DFT results

Formula; Space group; Theory; Average distance from Hf to its 6 nearest neighbors [Å]
Zr₂HfSe₄; P1, #1; DFT-r2SCAN; 2.719